Computed values

According to r2SCAN+rVV10, the interface between indium (101) and V-terminated vanadium diboride (0001) has a work of separation (WoS) of 3.13 J m-2, a metal–substrate work of adhesion W_a (not exceeding 2σ_metal) of 1.03 J m-2, a contact angle θ of 0 ° and a metal–substrate distance of 2.23 Å.

At the r2SCAN+rVV10 level, Pmna PdP2O6(210) on F-43m SiC(110) shows a work of interfacial separation of 2.37 J m-2 and a shortest distance across the interface of 1.68 Å.

According to r2SCAN+rVV10, a stack of two AgBiP2S6 monolayers (remark: this method failed a lab check: work of separation) has an interlayer separation energy of 0.306 J m-2.

At the r2SCAN+rVV10 level, Fm-3m rhodium (111) deposited on I4/mmm tungsten disilicide (001) shows a work of interfacial separation of 5.18 J m-2, a shortest distance across the interface of 2.27 Å and a work function of Rh minus that of WSi2 of 0.610 eV.

At the r2SCAN+rVV10 level, Pnma tin selenide (100) deposited on R-3m CaGa2As2 (11-20), fit 3 shows a work of interfacial separation of 0.630 J m-2, a shortest distance across the interface of 2.43 Å and an interface dipole potential step ΔV of -0.174 eV.

At the r2SCAN+rVV10 level, I4/mmm praseodymium oxytelluride (103) deposited on Fd-3m germanium (110), fit 3 shows a work of interfacial separation of 1.02 J m-2, a shortest distance across the interface of 1.89 Å and an interface dipole potential step ΔV of -1.04 eV.

At the r2SCAN+rVV10 level, Fm-3m iridium (111) deposited on Cmcm zirconium disilicide (021) shows a work of interfacial separation of 4.87 J m-2, a shortest distance across the interface of 2.23 Å and a work function of Ir minus that of ZrSi2 of 0.665 eV.

At the r2SCAN+rVV10 level, I4/mmm TaNi2(001) on Fm-3m BaO(100) (remark: this method failed a lab check: work of separation) shows a work of interfacial separation of 1.01 J m-2.

According to r2SCAN+rVV10, Fm-3m cobalt disilicide (111) deposited on P6_3/mmc dihafnium sulfide (0001), fit 2 has a work of interfacial separation of 3.96 J m-2, a shortest distance across the interface of 2.56 Å and a work function of CoSi2 minus that of Hf2S of 0.635 eV.

According to r2SCAN+rVV10, the interface between beryllium (0001) and PtCoO2 (01−12) (remark: this method failed its lab check) has a work of separation (WoS) of 2.88 J m-2, a metal–substrate work of adhesion W_a (not exceeding 2σ_metal) of 2.88 J m-2 and a contact angle θ of 64 °.

At the r2SCAN+rVV10 level, Pm-3m NdZn (100) deposited on Pmc2_1 AlInN2 (010) [wurtzite (10-10)] (remark: this method failed a lab check: work of separation) shows a work of interfacial separation of 2.60 J m-2.

According to r2SCAN+rVV10, the interface between titanium aluminide (101) and Ta-terminated ditantalum nitride (10−11) (remark: this method failed its lab check) has a work of separation (WoS) of 4.37 J m-2, a metal–substrate work of adhesion W_a (not exceeding 2σ_metal) of 4.09 J m-2 and a contact angle θ of 0 °.

According to r2SCAN+rVV10, Cr(110) on Sn-ended Zr2SnC(0001) (211 MAX structure) has a work of separation (WoS) of 3.12 J m-2, a metal–substrate work of adhesion W_a (not exceeding 2σ_metal) of 3.12 J m-2, a contact angle θ of 90 ° and a metal–substrate distance of 2.40 Å.

According to r2SCAN+rVV10, P-4m2 AlInAs2 (100) [zincblende (110)] deposited on I-42d copper gallium diselenide (101) has a work of interfacial separation of 0.89 J m-2, a shortest distance across the interface of 2.29 Å and an interface dipole potential step ΔV of -0.02 eV.

According to r2SCAN+rVV10, Fd-3m calcium pyrotantalate (100) deposited on Fm-3m neodymium nitride (100) has a work of interfacial separation of 1.75 J m-2, a shortest distance across the interface of 1.95 Å and an interface dipole potential step ΔV of 2.37 eV.

According to r2SCAN+rVV10, P-6m2 molybdenum phosphide (10-11) deposited on I-4 boron phosphate (100) (remark: this method failed a lab check: work of separation) has a work of interfacial separation of 0.449 J m-2.

According to r2SCAN+rVV10, F-43m CdTe(110) on F-43m ScPtSb(110) has a work of interfacial separation of 1.40 J m-2, a shortest distance across the interface of 2.78 Å and an interface dipole potential step ΔV of -0.18 eV.

According to r2SCAN+rVV10, P63/mmc Ti2AlN(0001) on P42/nmc HfO2(001) (remark: this method failed a lab check: work of separation) has a work of interfacial separation of 3.26 J m-2.

According to r2SCAN+rVV10, Cmcm La3TaO7(100) on Cmc21 SrBi2Ta2O9(100) has a work of interfacial separation of 1.29 J m-2, a shortest distance across the interface of 2.04 Å and an interface dipole potential step ΔV of -1.37 eV.

At the r2SCAN+rVV10 level, Fm-3m barium selenide (100) deposited on F-43m cadmium telluride (100) shows a work of interfacial separation of 0.569 J m-2, a shortest distance across the interface of 2.71 Å and an interface dipole potential step ΔV of -1.45 eV.

At the r2SCAN+rVV10 level, the interface between antimony (0001) and yttrium oxyfluoride (0001) (remark: this method failed a lab check: a work of adhesion's change between two substrates) shows a work of separation (WoS) of 0.24 J m-2, a metal–substrate work of adhesion W_a (not exceeding 2σ_metal) of 0.24 J m-2 and a contact angle θ of 103 °.

At the r2SCAN+rVV10 level, P-42_1c Pd4Se (100) deposited on P6_3/mmc ruthenium (10-10) shows a work of interfacial separation of 4.16 J m-2, a shortest distance across the interface of 2.58 Å and a work function of Pd4Se minus that of Ru of 0.0449 eV.

According to r2SCAN+rVV10, I4_1/amd tin (110) deposited on R-3m Ge4As2Te7 (0001) (remark: this method failed a lab check: work of separation) has a work of interfacial separation of 0.464 J m-2.

At the r2SCAN+rVV10 level, I4/mmm indium (101) deposited on P-3m1 magnesium bromide (0001) (remark: this method failed a lab check: work of separation) shows a work of interfacial separation of 0.228 J m-2.

At the r2SCAN+rVV10 level, Pm-3m TbHg (110) deposited on P-3m1 platinum diselenide (0001) shows a work of interfacial separation of 1.51 J m-2, a shortest distance across the interface of 2.73 Å and a work function of TbHg minus that of PtSe2 of -1.28 eV.

At the r2SCAN+rVV10 level, P4_2/mnm titanium dioxide (110) deposited on P4_2/m palladium sulfide (110) shows a work of interfacial separation of 0.36 J m-2, a shortest distance across the interface of 1.63 Å and an interface dipole potential step ΔV of -0.93 eV.

According to r2SCAN+rVV10, Im-3m Li(110) on Fm-3m Fe3Si(110) has a work of interfacial separation of 2.12 J m-2, a shortest distance across the interface of 2.47 Å and a work function of Li minus that of Fe3Si of -1.47 eV.

According to r2SCAN+rVV10, P-4m2 AlGaAs2 (100) [zincblende (110)] deposited on Ama2 Sr2SnS4 (010) has a work of interfacial separation of 0.90 J m-2, a shortest distance across the interface of 2.37 Å and an interface dipole potential step ΔV of 2.24 eV.

According to r2SCAN+rVV10, I4/mcm dinickel boride (110) deposited on P4/nmm indium bismuthide (001) has a work of interfacial separation of 2.67 J m-2, a shortest distance across the interface of 2.56 Å and a work function of Ni2B minus that of InBi of 0.32 eV.

At the r2SCAN+rVV10 level, P6_3/mmc samarium (0001) deposited on Fm-3m iridium (111) shows a work of interfacial separation of 4.59 J m-2, a shortest distance across the interface of 2.61 Å and a work function of Sm minus that of Ir of -2.23 eV.

According to r2SCAN+rVV10, P-3m1 NiTe2(0001) on P-1 HfZrO4(101) [baddeleyite (-101)] (remark: this method failed a lab check: work of separation) has a work of interfacial separation of 0.513 J m-2.

At the r2SCAN+rVV10 level, R-3m antimony (0001) deposited on C2/m Sb2AsS2 (20-1) (remark: this method failed a lab check: work of separation) shows a work of interfacial separation of 0.37 J m-2.